DFT results

With OFR2, we obtain for In3Lu4Ga [P4/mmm] a unit cell volume (8 atoms) of 184.6 Å³. Calculations on FeIrRhGe [F-43m] with r²SCAN (remark: doubtful) yield a volume of the conventional unit cell (Z = 4) of 219.4 Å³. With LDA, we obtain for MoReTe4 [P-6m2] a unit cell volume of 143.6 Å³, a number of atoms in the cell of 6 and a volume per atom of 23.94 Å³. Calculations on SrPt [P63/mmc] with r2SCAN+rVV10 yield a cell volume (Z = 2) of 108.3 Å³ and a volume per atom of 27.07 Å³. With r²SCAN, we obtain for palladium diphosphide [C2/c] a conventional cell volume of 202.4 Å³, a number of atoms in the cell of 12 and a volume per atom of 16.87 Å³. With r2SCAN+rVV10, we obtain for AgPb3Se4 [I4/mcm] a unit cell volume of 869.4 Å³ and a number of formula units Z of 4. Calculations on alpha-silicon nitride with MACE-MPA-0 (machine-learned potential) yield a volume of the unit cell of 298.0 Å³ and a number of atoms in the cell of 28. With r²SCAN, we obtain for Ni3Ge5Si [P3m1] a unit cell volume of 134.1 Å³ and a number of atoms in the cell of 9. With r²SCAN, we obtain for Sc5Ir4Pd [P4/mmm] a unit cell volume (Z = 1) of 168.4 Å³. With MACE-MPA-0 (machine-learned potential), we obtain for MnNiS2 [Fd-3m] a unit cell volume (64 atoms) of 947.8 Å³. Calculations on NbVReWS8 [Pmm2] with r2SCAN+D3(BJ) yield a unit-cell volume of 213.4 Å³ and a number of atoms in the cell of 12. Calculations on TiIr6Rh [Fm-3m] with r²SCAN yield a volume of the unit cell of 453.4 Å³ and a number of atoms in the cell of 32. With r2SCAN+SOC, we obtain for Ta2NbCN2 [Imm2] a volume of the unit cell (Z = 4) of 279.8 Å³. With PBEsol, we obtain for Li3TaSe2Te2 [Cmm2] a unit cell volume (16 atoms) of 513.4 Å³. Calculations on Rb3K2TlBr6 [C2/m] with r2SCAN+rVV10 yield a cell volume (Z = 2) of 903.6 Å³. Calculations on gamma-yttrium pyrosilicate with PBEsol yield a unit cell volume (Z = 2) of 282.1 Å³ and a volume per atom of 12.82 Å³.